DFT results

Within rSCAN, Ca<sub>2</sub>SnSe<sub>3</sub> (P-3m1) is found to have a calculated smallest direct gap of 1.635 eV.